BaPtIn in #198 by r2SCAN => magnitude of the In quadrupole coupling constant 389 MHz, highest-frequency In NQR line 64.8 MHz
Cs3Rb2InI6 in #12 by r²SCAN+rVV10 => magnitude of the In quadrupole coupling constant 6.82 MHz, highest-frequency In NQR line 1.13 MHz
La5CoSb2 in Pbam by r²SCAN+rVV10 => magnitude of the Sb quadrupole coupling constant 45.7 MHz, highest-frequency Sb NQR line 12.6 MHz
Ba2Tb2Cu2Ti2O11 in #123 by r²SCAN+U => magnitude of the Cu quadrupole coupling constant 52.6 MHz, highest-frequency Cu NQR line 26.3 MHz, Vzz(Ti) -4.33 ×10²¹ V/m², EFG asymmetry parameter η at the Ti site 0.00, magnitude of the Ti quadrupole coupling constant 25.9 MHz, highest-frequency Ti NQR line 5.55 MHz
La2MgAl3 in #166 by r2SCAN => magnitude of the Mg quadrupole coupling constant 0.337 MHz, highest-frequency Mg NQR line 0.101 MHz, Vzz(Al) 1.72 ×10²¹ V/m², EFG asymmetry parameter η at the Al site 0.60, magnitude of the Al quadrupole coupling constant 6.09 MHz, highest-frequency Al NQR line 1.72 MHz
Cs4Ca3InCl12 in Im-3m by r²SCAN+rVV10 => magnitude of the Ca quadrupole coupling constant 0.080 MHz, highest-frequency Ca NQR line 0.017 MHz, Vzz(In) -0.007 ×10²¹ V/m², EFG asymmetry parameter η at the In site 0.01, magnitude of the In quadrupole coupling constant 0.127 MHz, highest-frequency In NQR line 0.021 MHz
Cu2Cr3NbS8 in Pmna by r2SCAN => magnitude of the Nb quadrupole coupling constant 9.55 MHz, highest-frequency Nb NQR line 1.52 MHz
LaAl3(BO3)4 in #155 by r2SCAN => magnitude of the Al quadrupole coupling constant 1.56 MHz, highest-frequency Al NQR line 0.463 MHz